Calculated properties

erbium oxyselenide [P-3m1] by DFT (r2SCAN) → unit cell volume 83.05 Å³, number of atoms in the cell 5
colusite Cu13Ge3MoS16 by DFT (r2SCAN) → unit cell volume (66 atoms) 1174 Å³
CsPbBiF6 [C2/m] by DFT (r2SCAN) → unit cell volume 674.3 Å³, number of atoms in the cell 36
CaZn2Si2 [I4/mmm] by PET-MAD-S 1.6 (machine-learned potential) → volume of the unit cell 178.0 Å³, number of formula units Z 2